Li₄Mn₃Ti₃Sn₂O₁₆ [Cm] was studied in r²SCAN+U, where its spin splitting between the valence band edges equals 1.14 eV and its absolute difference between majority- and minority-spin CBM energies equals 0.01 eV.

Within r2SCAN, CeAc₄N₅ [I4] is found to have a Ce 5d partial density of states at the Fermi level per eV per Ce atom of 0.062, a Ce 4f partial density of states at the Fermi level per eV per Ce atom of 3.16, an Ac 6d partial density of states at the Fermi level per eV per Ac atom of 0.10, an Ac 5f partial density of states at the Fermi level per eV per Ac atom of 0.018 and a N 2p partial density of states at the Fermi level per eV per N atom of 0.015.

GaBiS₃ [P2₁/m] was studied in r2SCAN, where its average volume per atom equals 24.3 Å^3/atom.

Within r²SCAN+U, NiV₁₁O₁₈ [P1] (remark: the magnetic order is undecided) is found to have a total magnetic moment per atom of 0.63 Bohr magnetons per atom.

Within r2SCAN, VRuIrAl [F4̄3m] is found to have a shortest Ru–Al bond length of 2.60 Å, a shortest V–Ir bond length of 2.60 Å and a shortest V–Ru bond length of 2.60 Å.

YIn₃O₆ [R3] was studied in PBEsol, where its static εr equals 13.9.

Mg3Au4Zn2 [C2/m] was studied in r2SCAN, where its average Bader volume of Mg equals 5.8 Å3, its average Bader volume of Au equals 26.1 Å3 and its average Bader volume of Zn equals 14.9 Å3.

Mg3B5C [P-6m2] (spin-orbit: if heavy) was studied in isotropic Eliashberg theory in r²SCAN, where its superconducting critical temperature Tc from the isotropic Eliashberg equations equals 5.0 K.